Formula; Symmetry; Method; Result
TaRuRhCu; F-43m; r²SCAN; "tantalum 5d occupation number per atom 3.7; mean energy of the filled tantalum 5d states measured from the Fermi level -3.04 eV; ruthenium 4d occupation number per atom 7.4; mean energy of the filled ruthenium 4d states measured from the Fermi level -2.27 eV; rhodium 4d occupation number per atom 8.3; mean energy of the filled rhodium 4d states measured from the Fermi level -2.92 eV"
Na3Ca3AlSb4; P6_3mc; r²SCAN+rVV10; "aluminum 3p occupation number per atom 2.2; antimony 5s occupation number per atom 1.7; VBM-referenced center of mass of the occupied Sb 5s partial DOS -8.85 eV; antimony 5p occupation number per atom 4.6; VBM-referenced center of mass of the occupied Sb 5p partial DOS -1.81 eV"
Ba2Au2Zn15; R-3m; r²SCAN; "barium 5p occupation number per atom 6.0; mean energy of the filled barium 5p states measured from the Fermi level -13.18 eV; gold 5d occupation number per atom 9.8; mean energy of the filled gold 5d states measured from the Fermi level -4.86 eV; zinc 3d occupation number per atom 10; mean energy of the filled zinc 3d states measured from the Fermi level -7.54 eV"
PaSn4S7; Cm; r²SCAN+rVV10; "sulfur 3p occupation number per atom 4.5; mean energy of the filled sulfur 3p states measured from the Fermi level -3.48 eV"
KMo2Br11; P-1; r²SCAN+U+rVV10; "potassium 3p occupation number per atom 6.0; VBM-referenced center of mass of the occupied K 3p partial DOS -12.45 eV; molybdenum 4d occupation number per atom 4.6; bromine 4p occupation number per atom 5.2; VBM-referenced center of mass of the occupied Br 4p partial DOS -2.03 eV"
Sc5Al2Sb; I4/mcm; r²SCAN; "scandium 3d occupation number per atom 1.9; mean energy of the filled scandium 3d states measured from the Fermi level -1.49 eV; aluminum 3p occupation number per atom 2.7; mean energy of the filled aluminum 3p states measured from the Fermi level -1.99 eV; antimony 5s occupation number per atom 1.6; mean energy of the filled antimony 5s states measured from the Fermi level -10.26 eV"
Na3UO4; P2/c; r²SCAN+U; "uranium 6d occupation number per atom 1.7; VBM-referenced center of mass of the occupied U 6d partial DOS -3.84 eV; uranium 5f occupation number per atom 2.6; VBM-referenced center of mass of the occupied U 5f partial DOS -1.54 eV; oxygen 2p occupation number per atom 4.9; VBM-referenced center of mass of the occupied O 2p partial DOS -2.78 eV"
AgPuCl6; R-3; r²SCAN+U; "silver 4d occupation number per atom 9.8; VBM-referenced center of mass of the occupied Ag 4d partial DOS -1.99 eV; plutonium 6d occupation number per atom 2.4; plutonium 5f occupation number per atom 4.8; VBM-referenced center of mass of the occupied Pu 5f partial DOS -2.13 eV; chlorine 3p occupation number per atom 5.3"
Hg2CdO2(SO4); P-1; r²SCAN; "oxygen 2p occupation number per atom 5.0; VBM-referenced center of mass of the occupied O 2p partial DOS -3.03 eV"
Zn6Ga2Al; C2/m; r²SCAN; "zinc 3d occupation number per atom 10; mean energy of the filled zinc 3d states measured from the Fermi level -7.91 eV; gallium 4s occupation number per atom 1.3; mean energy of the filled gallium 4s states measured from the Fermi level -5.69 eV; gallium 4p occupation number per atom 2.3; mean energy of the filled gallium 4p states measured from the Fermi level -4.02 eV"
GdSbBr6; C2; r²SCAN+rVV10; "gadolinium 5d occupation number per atom 1.7; gadolinium 4f occupation number per atom 7.1; VBM-referenced center of mass of the occupied Gd 4f partial DOS -4.37 eV; antimony 5s occupation number per atom 2.0; VBM-referenced center of mass of the occupied Sb 5s partial DOS -7.42 eV; antimony 5p occupation number per atom 2.1"
La2Pt2Ga; C2/c; r²SCAN; "lanthanum 5d occupation number per atom 2.1; mean energy of the filled lanthanum 5d states measured from the Fermi level -2.68 eV; lanthanum 4f occupation number per atom 0.2; mean energy of the filled lanthanum 4f states measured from the Fermi level -2.32 eV; platinum 5d occupation number per atom 8.9; mean energy of the filled platinum 5d states measured from the Fermi level -3.65 eV"
LaY2Pt; Pnma; r²SCAN; "lanthanum 5d occupation number per atom 2.4; mean energy of the filled lanthanum 5d states measured from the Fermi level -1.56 eV; lanthanum 4f occupation number per atom 0.1; mean energy of the filled lanthanum 4f states measured from the Fermi level -1.81 eV; yttrium 4d occupation number per atom 1.9; mean energy of the filled yttrium 4d states measured from the Fermi level -1.55 eV"
Y3Ni2PtIn3; P-62m; r²SCAN; "yttrium 4d occupation number per atom 2.1; mean energy of the filled yttrium 4d states measured from the Fermi level -2.07 eV; nickel 3d occupation number per atom 8.9; mean energy of the filled nickel 3d states measured from the Fermi level -1.56 eV; platinum 5d occupation number per atom 9.0; mean energy of the filled platinum 5d states measured from the Fermi level -3.40 eV"
LaCr4Al8; I4/mmm; r²SCAN; "lanthanum 5d occupation number per atom 2.5; mean energy of the filled lanthanum 5d states measured from the Fermi level -2.55 eV; lanthanum 4f occupation number per atom 0.2; mean energy of the filled lanthanum 4f states measured from the Fermi level -1.80 eV; chromium 3d occupation number per atom 5.1; mean energy of the filled chromium 3d states measured from the Fermi level -2.46 eV"
TiNi3Al2; P-3m1; r²SCAN; "titanium 3d occupation number per atom 2.9; mean energy of the filled titanium 3d states measured from the Fermi level -2.64 eV; nickel 3d occupation number per atom 8.9; mean energy of the filled nickel 3d states measured from the Fermi level -2.44 eV; aluminum 3p occupation number per atom 2.6; mean energy of the filled aluminum 3p states measured from the Fermi level -4.01 eV"
La3Cu2Zn9; Immm; r²SCAN; "lanthanum 5d occupation number per atom 3.1; mean energy of the filled lanthanum 5d states measured from the Fermi level -2.16 eV; lanthanum 4f occupation number per atom 0.2; mean energy of the filled lanthanum 4f states measured from the Fermi level -1.45 eV; copper 3d occupation number per atom 9.8; mean energy of the filled copper 3d states measured from the Fermi level -2.96 eV"
Ag5Au4Al2; P2/m; r²SCAN; "silver 4d occupation number per atom 9.9; mean energy of the filled silver 4d states measured from the Fermi level -4.67 eV; gold 5d occupation number per atom 9.7; mean energy of the filled gold 5d states measured from the Fermi level -5.21 eV; aluminum 3p occupation number per atom 2.6; mean energy of the filled aluminum 3p states measured from the Fermi level -4.63 eV"
SrMnPu2N4; Cmcm; r²SCAN; "manganese 3d occupation number per atom 5.2; VBM-referenced center of mass of the occupied Mn 3d partial DOS -2.87 eV; plutonium 6d occupation number per atom 1.7; VBM-referenced center of mass of the occupied Pu 6d partial DOS -3.19 eV; plutonium 5f occupation number per atom 5.0; VBM-referenced center of mass of the occupied Pu 5f partial DOS -1.31 eV"
SrPt2Ge2; P4/nmm; r²SCAN; "platinum 5d occupation number per atom 9.1; mean energy of the filled platinum 5d states measured from the Fermi level -3.74 eV; germanium 4s occupation number per atom 1.5; mean energy of the filled germanium 4s states measured from the Fermi level -9.00 eV; germanium 4p occupation number per atom 3.0; mean energy of the filled germanium 4p states measured from the Fermi level -3.67 eV"
Cu3Ag5; P4mm; r²SCAN; "copper 3d occupation number per atom 9.8; mean energy of the filled copper 3d states measured from the Fermi level -2.69 eV; silver 4d occupation number per atom 9.9; mean energy of the filled silver 4d states measured from the Fermi level -4.93 eV"
gallium antimonate; Cmmm; r²SCAN; "antimony 5p occupation number per atom 1.1; VBM-referenced center of mass of the occupied Sb 5p partial DOS -5.02 eV; oxygen 2p occupation number per atom 5.0; VBM-referenced center of mass of the occupied O 2p partial DOS -2.82 eV"
h-lithium tetrahydroborate; -; r²SCAN; "boron 2p occupation number per atom 2.9; VBM-referenced center of mass of the occupied B 2p partial DOS -0.84 eV; hydrogen 1s occupation number per atom 1.0; VBM-referenced center of mass of the occupied H 1s partial DOS -2.16 eV"
Y2Ni2Se; R-3m; r²SCAN; "yttrium 4d occupation number per atom 2.1; mean energy of the filled yttrium 4d states measured from the Fermi level -2.99 eV; nickel 3d occupation number per atom 8.8; mean energy of the filled nickel 3d states measured from the Fermi level -2.31 eV; selenium 4p occupation number per atom 4.7; mean energy of the filled selenium 4p states measured from the Fermi level -4.29 eV"
Er3AlC; Pm-3m; r²SCAN; "erbium 5d occupation number per atom 1.9; mean energy of the filled erbium 5d states measured from the Fermi level -1.85 eV; aluminum 3p occupation number per atom 2.6; mean energy of the filled aluminum 3p states measured from the Fermi level -1.11 eV; carbon 2p occupation number per atom 3.4; mean energy of the filled carbon 2p states measured from the Fermi level -1.97 eV"
Ra2ScAmO6; Fm-3m; r²SCAN; "scandium 3d occupation number per atom 1.2; VBM-referenced center of mass of the occupied Sc 3d partial DOS -2.75 eV; americium 6d occupation number per atom 1.6; VBM-referenced center of mass of the occupied Am 6d partial DOS -3.33 eV; americium 5f occupation number per atom 5.8; VBM-referenced center of mass of the occupied Am 5f partial DOS -1.31 eV"
Nb4Pt; C2/m; r²SCAN; "niobium 4d occupation number per atom 4.2; mean energy of the filled niobium 4d states measured from the Fermi level -2.06 eV; platinum 5d occupation number per atom 8.8; mean energy of the filled platinum 5d states measured from the Fermi level -4.12 eV"
Cs2U2ZrSe6; C2/m; r²SCAN+rVV10; "cesium 5p occupation number per atom 6.0; mean energy of the filled cesium 5p states measured from the Fermi level -9.97 eV; uranium 6d occupation number per atom 2.1; uranium 5f occupation number per atom 3.1; mean energy of the filled uranium 5f states measured from the Fermi level -0.67 eV; zirconium 4d occupation number per atom 2.6"
SrCa(CO3)2; C2/c; r²SCAN; "carbon 2p occupation number per atom 1.4; VBM-referenced center of mass of the occupied C 2p partial DOS -6.07 eV; oxygen 2p occupation number per atom 4.9; VBM-referenced center of mass of the occupied O 2p partial DOS -3.20 eV"
CoTi3V2(PO4)6; P1; r²SCAN+U; "phosphorus 3p occupation number per atom 1.0; VBM-referenced center of mass of the occupied P 3p partial DOS -7.45 eV; oxygen 2p occupation number per atom 5.0; VBM-referenced center of mass of the occupied O 2p partial DOS -5.23 eV"
Cr2F7; Imma; r²SCAN+U; "chromium 3d occupation number per atom 3.7; VBM-referenced center of mass of the occupied Cr 3d partial DOS -2.94 eV; fluorine 2p occupation number per atom 5.5; VBM-referenced center of mass of the occupied F 2p partial DOS -3.66 eV"
Cu2HfTeSeS; C2/m; r²SCAN; "copper 3d occupation number per atom 9.7; VBM-referenced center of mass of the occupied Cu 3d partial DOS -2.92 eV; hafnium 5d occupation number per atom 2.9; tellurium 5s occupation number per atom 1.7; VBM-referenced center of mass of the occupied Te 5s partial DOS -12.18 eV; tellurium 5p occupation number per atom 4.6"